Bi3Al5O12 in Ia-3d, Bi on Al's site, site 16a at 0 0 0 | r2SCAN with HSE06 band edges (remark: further charges may be stable) | charge-state transition level (0/2+) referenced to the VBM: 1.32 eV | charge-state transition level (0/2+) under the CBM: 3.04 eV
cubic HfW2O8, N_O, Wyckoff position 12b at (0.04, 0.81, 0.82) | r2SCAN with HSE06 band edges | charge-state transition level (2+/3+) referenced to the VBM: 1.98 eV | charge-state transition level (2+/3+) under the CBM: 3.46 eV | acceptor ionization energy (−/0): 2.13 eV | charge-state transition level (−/0) under the CBM: 3.31 eV
Li2HfO3 in C2/c, N on O's site, site 4c at 0.25 0.25 0 | DFT-HSE06 (remark: further charges may be stable) | charge-state transition level (2+/3+) referenced to the VBM: 1.29 eV | charge-state transition level (2+/3+) under the CBM: 4.73 eV | charge-state transition level (0/2+) referenced to the VBM: 1.58 eV | charge-state transition level (0/2+) under the CBM: 4.43 eV | acceptor ionization energy (−/0): 2.07 eV | charge-state transition level (−/0) under the CBM: 3.95 eV
monoclinic F1 Hf1 K1 S2 in P21/m, monoclinic, vanadium-for-Hf substitution | DFT-HSE06 | charge-state transition level (0/+) referenced to the VBM: 0.34 eV | donor ionization energy (0/+): 2.41 eV | acceptor ionization energy (−/0): 1.12 eV | charge-state transition level (−/0) under the CBM: 1.63 eV | charge-state transition level (2−/−) referenced to the VBM: 2.74 eV | charge-state transition level (2−/−) under the CBM: 0.01 eV
Al1 As1, Vac_Al–H_i complex | DFT-r2SCAN (remark: v_Al–H_i can rearrange into a lower defect) | charge-state transition level (0/+) referenced to the VBM: -0.04 eV | acceptor ionization energy (−/0): 0.53 eV | charge-state transition level (2−/−) referenced to the VBM: 0.85 eV
orthorhombic As3 Ga5 S3 in Pmm2, orthorhombic, S_Ga, Wyck. 2h, x/a = 0.5, y/b = 0.17, z/c = 0.5 | DD-RSH-CAM (remark: further charges may be stable) | charge-state transition level (0/+) referenced to the VBM: 0.74 eV | donor ionization energy (0/+): 1.24 eV | acceptor ionization energy (−/0): 0.82 eV | charge-state transition level (−/0) under the CBM: 1.16 eV | charge-state transition level (3−/−) referenced to the VBM: 1.85 eV | charge-state transition level (3−/−) under the CBM: 0.13 eV
Sc4SeS5 in C2/m, Se vacancy | DD-RSH-CAM (remark: further charges may be stable) | charge-state transition level (+/2+) referenced to the VBM: 1.21 eV | charge-state transition level (+/2+) under the CBM: 0.07 eV | charge-state transition level (0/+) referenced to the VBM: 1.26 eV | donor ionization energy (0/+): 0.02 eV
Na14Mg2Te9 in P-3, Al on Mg's site | DD-RSH-CAM (remark: further charges may be stable) | charge-state transition level (0/+) referenced to the VBM: 3.54 eV | donor ionization energy (0/+): 0.48 eV | acceptor ionization energy (−/0): 3.58 eV | charge-state transition level (−/0) under the CBM: 0.44 eV
monoclinic P1 Ru1 S1 in P21/c, monoclinic, Vac_S | DFT-HSE06 | charge-state transition level (2−/−) referenced to the VBM: 0.90 eV | charge-state transition level (2−/−) under the CBM: 0.34 eV
orthorhombic CH10AlFN2O6P2 in Cmcm, orthorhombic, Vac_O, Wyck. 16h, x/a = 0.08, y/b = 0.16, z/c = 0.57 | DD-RSH-CAM (remark: further charges may be stable) | charge-state transition level (+/2+) referenced to the VBM: 3.49 eV | charge-state transition level (+/2+) under the CBM: 6.62 eV | charge-state transition level (0/+) referenced to the VBM: 4.83 eV | donor ionization energy (0/+): 5.28 eV
4H-SiC in P63mc, interstitial O next to interstitial O | DFT-r2SCAN | charge-state transition level (2−/0) referenced to the VBM: 1.88 eV
monoclinic Bi1 O4 Te1 in C2, monoclinic, Vac_O, 4c position, (x, y, z) = (0.1, 0.3, 0.36) | DD-RSH-CAM | charge-state transition level (0/2+) referenced to the VBM: 2.13 eV | charge-state transition level (0/2+) under the CBM: 2.34 eV
monoclinic B2 S6 Sr3 in C2/c, monoclinic, N_S, on the 8f position with (x, y, z) = (0.07, 0.2, 0.93) | r2SCAN with HSE06 band edges | charge-state transition level (0/+) referenced to the VBM: 0.90 eV | donor ionization energy (0/+): 2.41 eV | acceptor ionization energy (−/0): 1.29 eV | charge-state transition level (−/0) under the CBM: 2.01 eV
Ge, P_Ge–H_i complex | DFT-r2SCAN (remark: at or just beyond a band edge in HSE06) | charge-state transition level (0/2+) referenced to the VBM: -0.24 eV
baddeleyite-type HfO2, In_Hf–Mg_Hf complex | PBE0 | charge-state transition level (3−/−) referenced to the VBM: 2.13 eV
hexagonal H3 N1 O6 Sr2 in P-62m, hexagonal, Li_i | DFT-HSE06 | charge-state transition level (0/+) referenced to the VBM: 2.97 eV | donor ionization energy (0/+): 1.77 eV